Calculated properties

r2SCAN run on tetragonal La2Pd4Sn3Bi (P-4m2, No. 115) finished: energy above hull (E_hull) = 55 meV per atom, cohesion energy = 4.44 eV/atom, DOS(EF) = 0.59 per eV per atom, bare electronic specific heat coefficient γ = 14.0 mJ/(mol K²), crystal density = 9.01 g cm⁻³, formation enthalpy with spin-orbit coupling = -0.793 eV/atom
r2SCAN run on Eu4Ir (I41/amd) finished: energy above hull (E_hull) = 0.0 meV per atom, cohesion energy = 3.48 eV/atom, DOS(EF) = 0.90 per eV per atom, bare electronic specific heat coefficient γ = 10.60 mJ/(mol K²), crystal density = 7.67 g cm⁻³, formation enthalpy with spin-orbit coupling = -0.300 eV/atom
r2SCAN run on hexagonal La2RuAl3 (P6_3/mmc, No. 194) finished: energy above hull (E_hull) = 0.0 meV per atom, cohesion energy = 4.73 eV/atom, DOS(EF) = 0.29 per eV per atom, bare electronic specific heat coefficient γ = 4.08 mJ/(mol K²), crystal density = 6.02 g cm⁻³
r2SCAN run on tetragonal Yb2Pd2In (P4/mbm, No. 127) finished: energy above hull (E_hull) = 3 meV per atom, cohesion energy = 3.76 eV/atom, DOS(EF) = 0.82 per eV per atom, bare electronic specific heat coefficient γ = 9.65 mJ/(mol K²), crystal density = 10.27 g cm⁻³, formation enthalpy with spin-orbit coupling = -0.851 eV/atom
r2SCAN run on hexagonal Hf3V2Ga3 (P6_3/mcm, No. 193) finished: energy above hull (E_hull) = 0.0 meV per atom, cohesion energy = 5.11 eV/atom, DOS(EF) = 0.35 per eV per atom, bare electronic specific heat coefficient γ = 6.48 mJ/(mol K²), crystal density = 10.17 g cm⁻³, formation enthalpy with spin-orbit coupling = -0.497 eV/atom
r2SCAN run on HfZrS3 (C2/m) finished: energy above hull (E_hull) = 8 meV per atom, cohesion energy = 6.00 eV/atom, DOS(EF) = 0.43 per eV per atom, bare electronic specific heat coefficient γ = 5.10 mJ/(mol K²), crystal density = 6.02 g cm⁻³, formation enthalpy with spin-orbit coupling = -1.816 eV/atom
r2SCAN run on LaNi2Al5 (Immm) finished: energy above hull (E_hull) = 0.0 meV per atom, cohesion energy = 4.54 eV/atom, DOS(EF) = 0.31 per eV per atom, bare electronic specific heat coefficient γ = 5.92 mJ/(mol K²), crystal density = 4.78 g cm⁻³
r2SCAN run on orthorhombic Zr2FeP (Amm2, No. 38) finished: energy above hull (E_hull) = 92 meV per atom, cohesion energy = 5.71 eV/atom, DOS(EF) = 0.60 per eV per atom, bare electronic specific heat coefficient γ = 5.64 mJ/(mol K²), crystal density = 6.56 g cm⁻³
r2SCAN run on tetragonal Hf2ZrZn (P4/mmm, No. 123) finished: energy above hull (E_hull) = 55 meV per atom, cohesion energy = 5.08 eV/atom, DOS(EF) = 0.93 per eV per atom, bare electronic specific heat coefficient γ = 8.80 mJ/(mol K²), crystal density = 10.43 g cm⁻³, formation enthalpy with spin-orbit coupling = -0.108 eV/atom
r2SCAN run on TbMo6Se8 Chevrel phase finished: energy above hull (E_hull) = 10 meV per atom, DOS(EF) = 0.51 per eV per atom, bare electronic specific heat coefficient γ = 18.0 mJ/(mol K²), crystal density = 7.34 g cm⁻³
r2SCAN run on cubic Laves phase NpFe2 finished: energy above hull (E_hull) = 16 meV per atom, cohesion energy = 4.55 eV/atom, DOS(EF) = 1.40 per eV per atom, bare electronic specific heat coefficient γ = 9.90 mJ/(mol K²), crystal density = 12.27 g cm⁻³, formation enthalpy with spin-orbit coupling = -0.003 eV/atom
r2SCAN run on tetragonal SrAu6Sn2 (P4/mmm, No. 123) finished: energy above hull (E_hull) = 83 meV per atom, cohesion energy = 3.49 eV/atom, DOS(EF) = 0.27 per eV per atom, bare electronic specific heat coefficient γ = 5.67 mJ/(mol K²), crystal density = 12.6 g cm⁻³, formation enthalpy with spin-orbit coupling = -0.280 eV/atom
r2SCAN run on Y3ScRh (C2/m) finished: energy above hull (E_hull) = 73 meV per atom, cohesion energy = 4.73 eV/atom, DOS(EF) = 1.01 per eV per atom, bare electronic specific heat coefficient γ = 11.90 mJ/(mol K²), crystal density = 4.86 g cm⁻³
r2SCAN run on monoclinic La2AlGe2 (C2/c, No. 15) finished: energy above hull (E_hull) = 58 meV per atom, cohesion energy = 4.64 eV/atom, DOS(EF) = 0.49 per eV per atom, bare electronic specific heat coefficient γ = 5.75 mJ/(mol K²), crystal density = 6.08 g cm⁻³
r2SCAN+rVV10 run on Na2LaPaSe4 (P2/m) finished: energy above hull (E_hull) = 35 meV per atom, cohesion energy = 4.75 eV/atom, DOS(EF) = 0.32 per eV per atom, bare electronic specific heat coefficient γ = 6.00 mJ/(mol K²), crystal density = 5.63 g cm⁻³, formation enthalpy with spin-orbit coupling = -1.729 eV/atom
r2SCAN run on Mg2IrAu (P4/mmm) finished: energy above hull (E_hull) = 22 meV per atom, cohesion energy = 3.98 eV/atom, DOS(EF) = 0.31 per eV per atom, bare electronic specific heat coefficient γ = 2.92 mJ/(mol K²), crystal density = 11.51 g cm⁻³, formation enthalpy with spin-orbit coupling = -0.481 eV/atom
r2SCAN run on monoclinic Sc6AsP2Te3 (C2/m, No. 12) finished: energy above hull (E_hull) = 37 meV per atom, cohesion energy = 4.94 eV/atom, DOS(EF) = 0.46 per eV per atom, bare electronic specific heat coefficient γ = 13.1 mJ/(mol K²), crystal density = 4.91 g cm⁻³, formation enthalpy with spin-orbit coupling = -1.551 eV/atom
r2SCAN run on Na3Sc3CrSe8 (R-3m) finished: energy above hull (E_hull) = 50 meV per atom, cohesion energy = 4.16 eV/atom, DOS(EF) = 0.24 per eV per atom, bare electronic specific heat coefficient γ = 8.5 mJ/(mol K²), crystal density = 4.14 g cm⁻³
r2SCAN run on monoclinic Ti2Ir3Zn2 (C2/m, No. 12) finished: energy above hull (E_hull) = 95 meV per atom, cohesion energy = 5.48 eV/atom, DOS(EF) = 0.45 per eV per atom, bare electronic specific heat coefficient γ = 7.42 mJ/(mol K²), crystal density = 12.84 g cm⁻³, formation enthalpy with spin-orbit coupling = -0.654 eV/atom
r2SCAN run on rhombohedral La3Mg7In2 (R-3m, No. 166) finished: energy above hull (E_hull) = 100 meV per atom, cohesion energy = 2.61 eV/atom, DOS(EF) = 0.83 per eV per atom, bare electronic specific heat coefficient γ = 23.5 mJ/(mol K²), crystal density = 4.16 g cm⁻³
r2SCAN run on orthorhombic Ba3In4Ge4 (Immm, No. 71) finished: energy above hull (E_hull) = 119 meV per atom, cohesion energy = 3.30 eV/atom, DOS(EF) = 0.28 per eV per atom, bare electronic specific heat coefficient γ = 7.3 mJ/(mol K²), crystal density = 6.09 g cm⁻³
r2SCAN run on orthorhombic Nb2Si (Pnma, No. 62) finished: energy above hull (E_hull) = 10 meV per atom, cohesion energy = 6.49 eV/atom, DOS(EF) = 0.35 per eV per atom, bare electronic specific heat coefficient γ = 2.49 mJ/(mol K²), crystal density = 7.18 g cm⁻³
r2SCAN run on NdAg2Ge2 (I4/mmm) finished: energy above hull (E_hull) = 0.0 meV per atom, DOS(EF) = 0.21 per eV per atom, bare electronic specific heat coefficient γ = 2.45 mJ/(mol K²), crystal density = 8.27 g cm⁻³
r2SCAN run on monoclinic CuMgSbSe3 (P2_1/m, No. 11) finished: energy above hull (E_hull) = 105 meV per atom, cohesion energy = 3.18 eV/atom, DOS(EF) = 0.19 per eV per atom, bare electronic specific heat coefficient γ = 2.64 mJ/(mol K²), crystal density = 5.31 g cm⁻³, formation enthalpy with spin-orbit coupling = -0.549 eV/atom